Simulation summary

Crystal; Space group; Theory; Result
Li2TlAg3Br6; #12; r2SCAN+rVV10; "n-type DOS effective mass 1.1 m₀; 300 K effective density of conduction-band states N_C 2.7e+19 cm⁻³; energy separation between the two lowest conduction bands 0.54 eV; m_h* 0.65 m₀; m_dh* 2.0 m₀; effective valence band density of states (300 K) 7.1e+19 cm⁻³"
Ba2SrAs4; #43; r2SCAN+rVV10; "n-type DOS effective mass 0.53 m₀; 300 K effective density of conduction-band states N_C 9.7e+18 cm⁻³; energy separation between the two lowest conduction bands 0.00 eV; m_h* 1.6 m₀; m_dh* 2.1 m₀; effective valence band density of states (300 K) 7.9e+19 cm⁻³"
Rb3CuSi4; #59; r2SCAN; "n-type DOS effective mass 0.95 m₀; 300 K effective density of conduction-band states N_C 2.3e+19 cm⁻³; energy separation between the two lowest conduction bands 0.00 eV; m_h* 0.65 m₀; m_dh* 3.8 m₀; effective valence band density of states (300 K) 1.8e+20 cm⁻³"
C16H8S4Se4; #2; r2SCAN+rVV10; "n-type DOS effective mass 2.5 m₀; 300 K effective density of conduction-band states N_C 9.9e+19 cm⁻³; energy separation between the two lowest conduction bands 0.08 eV; m_h* 4.5 m₀; m_dh* 5.7 m₀; effective valence band density of states (300 K) 3.4e+20 cm⁻³"
K2TeS4; #12; r2SCAN+rVV10; "n-type DOS effective mass 2.8 m₀; 300 K effective density of conduction-band states N_C 1.2e+20 cm⁻³; energy separation between the two lowest conduction bands 0.09 eV; m_h* 1.1 m₀; m_dh* 4.2 m₀; effective valence band density of states (300 K) 2.2e+20 cm⁻³"
Li2IrCl6; Pnnm; r2SCAN; "n-type DOS effective mass 1.0 m₀; 300 K effective density of conduction-band states N_C 2.7e+19 cm⁻³; gap to the next-higher conduction band in the same spin channel 0.16 eV; energy offset to the CBM of the other spin channel 2.43 eV; m_h* 2.7 m₀; m_dh* 4.4 m₀"
Na2H4Te2O7; #2; r2SCAN; "n-type DOS effective mass 3.9 m₀; 300 K effective density of conduction-band states N_C 2e+20 cm⁻³; energy separation between the two lowest conduction bands 0.10 eV; m_h* 4.9 m₀; m_dh* 7.1 m₀; effective valence band density of states (300 K) 4.7e+20 cm⁻³"
Dy2SnS5; #55; r2SCAN; "n-type DOS effective mass 0.27 m₀; 300 K effective density of conduction-band states N_C 3.5e+18 cm⁻³; energy separation between the two lowest conduction bands 1.09 eV; m_h* 1.0 m₀; m_dh* 1.7 m₀; effective valence band density of states (300 K) 5.5e+19 cm⁻³"
K3Na3FeCl8; #12; r2SCAN+U+rVV10; "n-type DOS effective mass 6.5 m₀; 300 K effective density of conduction-band states N_C 4.2e+20 cm⁻³; gap to the next-higher conduction band in the same spin channel 0.19 eV; energy offset to the CBM of the other spin channel 0.86 eV; m_dh* 10 m₀; effective valence band density of states (300 K) 8.1e+20 cm⁻³"
Tl3CeBi3S8; #166; r2SCAN+rVV10; "n-type DOS effective mass 4.9 m₀; 300 K effective density of conduction-band states N_C 2.7e+20 cm⁻³; energy separation between the two lowest conduction bands 0.14 eV; m_h* 0.42 m₀; m_dh* 0.39 m₀; effective valence band density of states (300 K) 6e+18 cm⁻³"
SrYAgSe3; #11; r2SCAN+rVV10; "n-type DOS effective mass 0.58 m₀; 300 K effective density of conduction-band states N_C 1.1e+19 cm⁻³; energy separation between the two lowest conduction bands 0.38 eV; m_h* 0.86 m₀; m_dh* 1.6 m₀; effective valence band density of states (300 K) 5.1e+19 cm⁻³"
BaSn2BrF5; #129; r2SCAN; "n-type DOS effective mass 0.57 m₀; 300 K effective density of conduction-band states N_C 1.1e+19 cm⁻³; energy separation between the two lowest conduction bands 0.68 eV; m_h* 1.0 m₀; m_dh* 2.5 m₀; effective valence band density of states (300 K) 9.9e+19 cm⁻³"
Ba2BN2Cl; #214; r2SCAN; "n-type DOS effective mass 0.58 m₀; 300 K effective density of conduction-band states N_C 1.1e+19 cm⁻³; energy separation between the two lowest conduction bands 0.14 eV; m_h* 11 m₀; m_dh* 9.9 m₀; effective valence band density of states (300 K) 7.9e+20 cm⁻³"
La2CoO5; #1; r2SCAN+U; "n-type DOS effective mass 2.4 m₀; 300 K effective density of conduction-band states N_C 9.3e+19 cm⁻³; gap to the next-higher conduction band in the same spin channel 0.03 eV; m_h* 5.7 m₀; m_dh* 6.7 m₀; effective valence band density of states (300 K) 4.4e+20 cm⁻³"
SrEuNiO2Br2; #107; r2SCAN+U; "n-type DOS effective mass 16 m₀; 300 K effective density of conduction-band states N_C 1.6e+21 cm⁻³; gap to the next-higher conduction band in the same spin channel 1.12 eV; m_dh* 25 m₀; effective valence band density of states (300 K) 3e+21 cm⁻³; separation of the two highest valence bands in the VBM spin channel 0.00 eV"
Cs2MgNp2Se6; #12; r2SCAN+rVV10; "n-type DOS effective mass 15 m₀; 300 K effective density of conduction-band states N_C 1.4e+21 cm⁻³; gap to the next-higher conduction band in the same spin channel 0.02 eV; m_h* 10 m₀; m_dh* 8.3 m₀; effective valence band density of states (300 K) 6e+20 cm⁻³"
CdIn2Po4; I-4; r2SCAN+rVV10; "n-type DOS effective mass 0.042 m₀; 300 K effective density of conduction-band states N_C 2.1e+17 cm⁻³; energy separation between the two lowest conduction bands 1.10 eV; m_h* 0.39 m₀; m_dh* 0.90 m₀; effective valence band density of states (300 K) 2.1e+19 cm⁻³"
Ba4WN4Cl2; #11; r2SCAN+rVV10; "n-type DOS effective mass 0.76 m₀; 300 K effective density of conduction-band states N_C 1.7e+19 cm⁻³; energy separation between the two lowest conduction bands 0.05 eV; m_h* 2.8 m₀; m_dh* 6.7 m₀; effective valence band density of states (300 K) 4.4e+20 cm⁻³"
RbLiTlCl3; #11; r2SCAN+rVV10; "n-type DOS effective mass 1.4 m₀; 300 K effective density of conduction-band states N_C 4e+19 cm⁻³; energy separation between the two lowest conduction bands 0.78 eV; m_h* 8.9 m₀; m_dh* 10 m₀; effective valence band density of states (300 K) 8.5e+20 cm⁻³"
Ba2P2O7; #1; r2SCAN; "n-type DOS effective mass 1.3 m₀; 300 K effective density of conduction-band states N_C 3.6e+19 cm⁻³; energy separation between the two lowest conduction bands 0.34 eV; m_h* 11 m₀; m_dh* 11 m₀; effective valence band density of states (300 K) 8.6e+20 cm⁻³"
RhSF; #156; r2SCAN+rVV10; "n-type DOS effective mass 2.6 m₀; 300 K effective density of conduction-band states N_C 1e+20 cm⁻³; energy separation between the two lowest conduction bands 1.04 eV; m_h* 1.2 m₀; m_dh* 1.3 m₀; effective valence band density of states (300 K) 3.6e+19 cm⁻³"
Tl2CrCl5; #123; r2SCAN+U+rVV10; "n-type DOS effective mass 4.7 m₀; 300 K effective density of conduction-band states N_C 2.5e+20 cm⁻³; gap to the next-higher conduction band in the same spin channel 0.91 eV; m_h* 1.4 m₀; m_dh* 2.1 m₀; effective valence band density of states (300 K) 7.6e+19 cm⁻³"
C4H8ClN5; P-1; r2SCAN+rVV10; "n-type DOS effective mass 3.4 m₀; 300 K effective density of conduction-band states N_C 1.5e+20 cm⁻³; energy separation between the two lowest conduction bands 0.18 eV; m_h* 15 m₀; m_dh* 13 m₀; effective valence band density of states (300 K) 1.2e+21 cm⁻³"
KLiTeCl6; #149; r2SCAN+rVV10; "n-type DOS effective mass 2.7 m₀; 300 K effective density of conduction-band states N_C 1.1e+20 cm⁻³; energy separation between the two lowest conduction bands 0.23 eV; m_h* 13 m₀; m_dh* 19 m₀; effective valence band density of states (300 K) 2e+21 cm⁻³"